DFT results

CsMnF4(110) (P4/n), outermost layer F, subsurface F and CsMn, from the bulk band edges by r2SCAN+U => surface electron affinity 4.4 eV
B3N2P(100) (I-4m2), 5.5 Å slab by rev-vdW-DF2 => surface electron affinity 4.5 eV
Pb4Zr3TiO12(010) (Cm), outermost layer a half-occupied layer of Pb2Zr2O2, subsurface O, from the bulk band edges by r2SCAN => surface electron affinity 1.7 eV
BaIn2Se4(001) (Fddd), outermost layer a half-occupied layer of Ba, subsurface Se, from the bulk band edges by HSE06 => surface electron affinity 2.1 eV
Ba3S4I2(110) (C2/c), outermost layer I, subsurface S, from the bulk band edges by r2SCAN+rVV10 => surface electron affinity 3.0 eV
Sr6YGa(BO3)6(3-2-12) (R-3), outermost layer O, subsurface O and 2 O, from the bulk band edges by r2SCAN => surface electron affinity 0.9 eV
X2 phase Y2SiO5(001), outermost layer Y, subsurface O and O, from the bulk band edges by HSE06 => surface electron affinity 0.1 eV
alpha-YSF(101), outermost layer S, subsurface F, from the bulk band edges by r2SCAN => surface electron affinity 4.7 eV
CaN(001) (C2/m), outermost layer Ca, subsurface N, from the bulk band edges by r2SCAN => surface electron affinity 1.2 eV
Sc3MoO6(11-20) (R-3), outermost layer O, subsurface Sc, from the bulk band edges by HSE06 => surface electron affinity 1.5 eV
Zn5Se3Te2 (R3m), (11-20) surface, 8.2 Å film by SCAN+rVV10 => surface electron affinity 3.6 eV
Ca3Sn2O7(010) (Cmc21), outermost layer 4 O, subsurface 3 O, from the bulk band edges by r2SCAN => surface electron affinity 3.0 eV
Pb2SeTe, nanosheet by rMS-RPBEl => electron affinity 3.3 eV
V2O3(OH)2 (C2/m), (001) surface, ending in H over O, from the bulk band edges by r2SCAN+U+rVV10 => surface electron affinity 3.8 eV
HgCd2SeS2(100) (Cmc21), outermost layer HgSe, subsurface CdS, from the bulk band edges by r2SCAN+rVV10 => surface electron affinity 5.1 eV
LiInSe2(11-20) (R-3m), 11.7 Å slab by r2SCAN+rVV10 => surface electron affinity 4.1 eV
TlZnPO4(100) (P21), outermost layer Tl, subsurface O, from the bulk band edges by HSE06 => surface electron affinity 1.8 eV
M-LiTa3O8(010), outermost layer 2 O, subsurface 2 O and 2 Ta, from the bulk band edges by HSE06 => surface electron affinity 5.3 eV
vacancy-ordered double perovskite Cs2SnBr6(111), 12.5 Å slab by PBE0@PBE => surface electron affinity 4.1 eV
KNbF6 (P42/mcm), (102) surface, ending in F over F and F, from the bulk band edges by HSE06 => surface electron affinity 3.6 eV
C26H36Cd2N2S6 (P-1), (001) surface, ending in H over CH4 (out of CdCH6), C (out of CS) and CNH2, from the bulk band edges by r2SCAN+rVV10 => surface electron affinity 1.1 eV
4H-SiC(11-20), outermost layer SiC, subsurface SiC, from the bulk band edges by HSE06 => surface electron affinity 3.3 eV [measured: SiC (4H, P63mc): surface electron affinity = 3.1 eV]
Ga2SSe2(010) (Cm), 7.5 Å slab by LDA => surface electron affinity 3.9 eV
BaSrSiS4 (P21/m), (001) surface, ending in Ba over S, from the bulk band edges by r2SCAN+rVV10 => surface electron affinity 0.9 eV
BaTi6O13(100) (P-1), outermost layer O, subsurface O and TiO, from the bulk band edges by HSE06 => surface electron affinity 3.9 eV
ZnS2 (Pa-3), (210) surface, ending in half a plane of Zn over S, from the bulk band edges by r2SCAN => surface electron affinity 3.7 eV
La2Al4O9 (Pbam), (100) surface, ending in La (out of LaAlO2) over AlO2 (out of LaAlO2) and 2 O, from the bulk band edges by HSE06 => surface electron affinity -1.6 eV
Ca2MgO3(11-20) (P-3m1), 8.1 Å slab by PBEsol => surface electron affinity 1.6 eV
galena (PbS) (Fm-3m), (210) surface plane, outermost layer PbS, subsurface PbS, from the bulk band edges by HSE06 => surface electron affinity 3.7 eV [measured: PbS (Fm-3m): surface electron affinity = 4.6 eV (300 K)]
RbUO3Cl(100) (P21/m), outermost layer Rb, subsurface O, from the bulk band edges by HSE06 => surface electron affinity 2.8 eV
SrLaAgTe3 (Cmcm), (001) surface, ending in half a plane of SrAgTe over Te, from the bulk band edges by r2SCAN+rVV10 => surface electron affinity 3.8 eV
ZrS2I2, nanosheet by r2SCAN => electron affinity 4.6 eV